## thallium copper selenide (Tl3Cu2Se3) (No. 156)
r²SCAN results
volume of the conventional unit cell: 204.1 Å³
number of formula units Z: 1

## calcium platinum copper antimonide (Ca2Pt4CuSb3) (No. 115)
r²SCAN results
volume of the unit cell (10 atoms): 212.3 Å³

## Mg3ZnTe4 (P-43m)
PBEsol results
unit-cell volume (8 atoms): 255.1 Å³
volume per atom: 31.89 Å³

## Ag-Cu compound Ag7Cu (No. 69)
r²SCAN results
unit cell volume: 531.5 Å³
number of atoms in the cell: 32

## YScO3 (P63/mmc)
PBE results
volume of the unit cell: 137.3 Å³
number of atoms in the cell: 10

## DyOBr (P4/nmm)
r²SCAN+D4 results
volume of the unit cell: 121.8 Å³
number of formula units Z: 2

## thorium cobalt silicide (ThCoSi) (No. 194)
r²SCAN results
volume of the unit cell (6 atoms): 115.6 Å³

## barium pentatitanate (No. 14)
r²SCAN+U results
unit cell volume: 810.6 Å³
number of formula units Z: 4